formula	space group	functional	result
Na3TiV2O6	C2/m	r²SCAN+U	shortest Ti–O distance 1.98 Å; shortest V–O distance 2.06 Å; shortest Na–O distance 2.33 Å
BaInGe2Se6	C2/c	r²SCAN+rVV10	shortest Ge–Se distance 2.37 Å; shortest In–Se distance 2.72 Å; shortest Ba–Se distance 3.32 Å
ErCu2Si2	I4/mmm	r2SCAN	shortest Si–Si bond length 2.33 Å; shortest Cu–Si distance 2.36 Å; shortest Er–Si distance 3.01 Å
LuCrPoO6	P-31c	r2SCAN	shortest Cr–O distance 1.95 Å; shortest Po–O distance 2.09 Å; shortest Lu–O distance 2.25 Å
Sc2MgRh5B2	P4/mbm	r2SCAN	shortest Rh–B distance 2.16 Å; shortest Sc–B distance 2.64 Å; shortest Mg–Rh distance 2.66 Å
LuCu2O4	I41/a	r2SCAN	shortest Cu–O distance 1.87 Å; shortest Lu–O distance 2.32 Å
YNiRh2Ga4	R-3m	r2SCAN	shortest Ni–Ga distance 2.52 Å; shortest Rh–Ga distance 2.53 Å; shortest Y–Ga distance 2.97 Å
InSn4Bi	C2/m	r2SCAN	shortest Sn–Sn bond length 3.13 Å; shortest In–Sn distance 3.18 Å; shortest Sn–Bi distance 3.31 Å
ScIr3B	Pm-3m	r2SCAN	shortest Ir–B distance 2.06 Å; shortest Sc–Ir distance 2.91 Å
V3Fe2Ru2	R-3m	r2SCAN	shortest V–V bond length 2.52 Å; shortest V–Fe distance 2.54 Å; shortest V–Ru distance 2.55 Å
Pd2AgAu8	C2/m	r2SCAN	shortest Pd–Au distance 2.83 Å; shortest Ag–Au distance 2.88 Å
ordered Ag2Ga0.5Al0.5	P-1	r2SCAN	shortest Ag–Al distance 2.76 Å; shortest Ag–Ga distance 2.76 Å; shortest Ag–Ag bond length 2.79 Å